Calculated properties

According to AMSET without the carriers' screening of phonons (r2SCAN's bands fitted to HSE06's, with spin-orbit coupling), TlBiTe2 (space group R3m, #160) (temperature: 300, bands: hse06, carriers: electrons, doping: 19) has a mobility of electrons at 300 K by AMSET of 199 cm²/(V s), a mobility of electrons at 300 K by AMSET along the second-best axis of 193 cm²/(V s), a share of polar phonons in the pure crystal's scattering of electrons at 300 K of 94 %, a rate at which polar phonons scatter electrons in the pure crystal at 300 K of 44.6 per ps, a mobility with 10¹⁹ electrons per cm³ at 300 K by AMSET of 172 cm²/(V s) and a conductivity with 10¹⁹ electrons per cm³ at 300 K by AMSET of 275 S/cm. Measurements on TlBiTe2 (rhombohedral, R-3m) find an electron mobility of 64 cm²/(V s) (5e+19 carriers per cm³, 300 K, Hall mobility, degenerate).
At the r2SCAN+U level, Sr2ZrVO6 (space group P21/c) shows an electron density of states mass of 1.6 m_e, an effective density of conduction states at 300 K of 5e+19 per cm³, a distance to the next conduction band of its spin of 0.00 eV, a distance to the conduction bottom of the other spin of 0.62 eV, a hole mass of 6.0 m_e and a hole density of states mass of 8.5 m_e.
At the r2SCAN+U level, KLuCoO3 (space group Cmcm, #63) shows a field gradient Vzz (K) of 2.17 ×10²¹ V/m², a field gradient's asymmetry (K) of 0.41, a quadrupole coupling size (K) of 3.16 MHz, a highest NQR line (K) of 1.62 MHz, a field gradient Vzz (Lu) of -18.4 ×10²¹ V/m² and a field gradient's asymmetry (Lu) of 0.86.
At the HSE06 with spin–orbit coupling level, p-type carriers in Na2Sn(OH)6 (space group R-3, #148) (remark: The holes are so heavy that they may hop rather than move in bands, which the calculation assumes) shows a Seebeck coefficient at 600 K (doping 1e+18 per cm³) of 836 μV/K, a Seebeck coefficient at 600 K (doping 1e+19 per cm³) of 638 μV/K, a Seebeck coefficient at 600 K (doping 1e+20 per cm³) of 439 μV/K and a Seebeck coefficient at 600 K (doping 1e+21 per cm³) of 239 μV/K.